SiH3I (P21/c) by r2SCAN+rVV10 -> energy above hull 0.0 meV/atom, cohesive energy 2.78 eV/atom, density 2.77 g/cm³, formation energy with spin-orbit coupling -0.119 eV/atom